Ba3(PO4)2 (R-3m), Y on Ba's site, site 3a at 0 0 0; r2SCAN with HSE06 band edges; ZPL for capture of a valence-band hole (initial charge state -3): 5.80 eV; reorganization energy for hole capture by the q = -3 defect: 2.56 eV; avg. phonon energy (h⁺ capture at q = -3): 34 meV; lower-bound estimate of the Huang–Rhys parameter S for hole trapping in charge state -3: 74.7; classical barrier height E_b for nonradiative h⁺ capture at q = -3: 1.03 eV; PL peak position for radiative hole capture by the -3 charge state: 3.25 eV
forsterite (dimagnesium silicate), F-on-O substitution (FO), Wyckoff position 8d at (0.16, 0.53, 0.28); r2SCAN with HSE06 band edges; ZPL for capture of a valence-band hole (initial charge state -1): 5.13 eV; reorganization energy for hole capture by the q = -1 defect: 1.86 eV; avg. phonon energy (h⁺ capture at q = -1): 67 meV; lower-bound estimate of the Huang–Rhys parameter S for hole trapping in charge state -1: 27.9; classical barrier height E_b for nonradiative h⁺ capture at q = -1: 1.43 eV; PL peak position for radiative hole capture by the -1 charge state: 3.27 eV
C (Fd-3m), Pd on C's site; HSE06; zero-phonon line for electron capture in charge state +1: 3.01 eV; lattice relaxation energy for electron capture by the +1 charge state: 0.29 eV; average vibrational quantum for electron capture by a centre of charge +1: 82 meV; lower bound on the HR factor for electron capture at charge +1: 3.6; classical barrier for electron capture by multiphonon emission at a center of charge +1: 6.23 eV; peak emission energy E_em for electron capture at charge +1 (if radiative): 2.71 eV
orthorhombic CuYCaTeSe2 (Cmcm), Cr-on-Cu substitution (CrCu); r2SCAN+rVV10 with HSE06 band edges (remark: further charges may be stable); zero-phonon line for electron capture in charge state +1: 1.14 eV; lattice relaxation energy for electron capture by the +1 charge state: 0.26 eV; average vibrational quantum for electron capture by a centre of charge +1: 20 meV; lower bound on the HR factor for electron capture at charge +1: 12.8; classical barrier for electron capture by multiphonon emission at a center of charge +1: 0.74 eV; peak emission energy E_em for electron capture at charge +1 (if radiative): 0.88 eV
BeSnP2 (I-42d), Be vacancy; r2SCAN with HSE06 band edges (remark: further charges may be stable); ZPL for capture of a valence-band hole (initial charge state -2): 0.87 eV; reorganization energy for hole capture by the q = -2 defect: 0.11 eV; PL peak position for radiative hole capture by the -2 charge state: 0.77 eV; emission FWHM at room temperature for hole capture in charge state -2: 0.17 eV
orthorhombic BaNO3Cl (Pnma), La-on-Ba substitution (LaBa); r2SCAN with HSE06 band edges; ZPL for capture of a valence-band hole (initial charge state 0): 3.75 eV; reorganization energy for hole capture by the q = 0 defect: 2.04 eV; avg. phonon energy (h⁺ capture at q = 0): 76 meV; PL peak position for radiative hole capture by the 0 charge state: 1.71 eV; emission FWHM at room temperature for hole capture in charge state 0: 0.98 eV
monoclinic Ti4Ba2O9F2 (C2/m), O interstitial (O(i)); r2SCAN with HSE06 band edges (remark: further charges may be stable); ZPL for capture of a valence-band hole (initial charge state -2): 2.21 eV
fluoborite (Mg3BO3F3), O antisite on the F site (OF); r2SCAN with HSE06 band edges; zero-phonon line for electron capture in charge state 0: 4.15 eV; lattice relaxation energy for electron capture by the 0 charge state: 1.68 eV; average vibrational quantum for electron capture by a centre of charge 0: 68 meV; lower bound on the HR factor for electron capture at charge 0: 24.7; peak emission energy E_em for electron capture at charge 0 (if radiative): 2.47 eV
cubic Al3InP4 (P-43m), P antisite on the In site (PIn); DD-RSH-CAM; ZPL for capture of a valence-band hole (initial charge state +1): 1.42 eV; reorganization energy for hole capture by the q = +1 defect: 0.29 eV; avg. phonon energy (h⁺ capture at q = +1): 42 meV; lower-bound estimate of the Huang–Rhys parameter S for hole trapping in charge state +1: 7.0; classical barrier height E_b for nonradiative h⁺ capture at q = +1: 1.09 eV; PL peak position for radiative hole capture by the +1 charge state: 1.13 eV
trigonal Sc2CF2 (P-3m1), C antisite on the F site (CF); r2SCAN+rVV10 with HSE06 band edges (remark: further charges may be stable); zero-phonon line for electron capture in charge state +2: 0.95 eV; lattice relaxation energy for electron capture by the +2 charge state: 0.42 eV; average vibrational quantum for electron capture by a centre of charge +2: 54 meV; lower bound on the HR factor for electron capture at charge +2: 7.7; classical barrier for electron capture by multiphonon emission at a center of charge +2: 0.17 eV; peak emission energy E_em for electron capture at charge +2 (if radiative): 0.54 eV
TmMoO4F (C2/m), interstitial H; r2SCAN with HSE06 band edges; ZPL for capture of a valence-band hole (initial charge state 0): 3.91 eV; reorganization energy for hole capture by the q = 0 defect: 1.43 eV; avg. phonon energy (h⁺ capture at q = 0): 71 meV; lower-bound estimate of the Huang–Rhys parameter S for hole trapping in charge state 0: 20.2; classical barrier height E_b for nonradiative h⁺ capture at q = 0: 1.07 eV; PL peak position for radiative hole capture by the 0 charge state: 2.48 eV
orthorhombic TlVO9S2 (P212121), Tl interstitial (Tl(i)); r2SCAN with HSE06 band edges (remark: further charges may be stable); ZPL for capture of a valence-band hole (initial charge state 0): 1.88 eV; reorganization energy for hole capture by the q = 0 defect: 0.60 eV; avg. phonon energy (h⁺ capture at q = 0): 91 meV; classical barrier height E_b for nonradiative h⁺ capture at q = 0: 0.69 eV; PL peak position for radiative hole capture by the 0 charge state: 1.29 eV; emission FWHM at room temperature for hole capture in charge state 0: 0.56 eV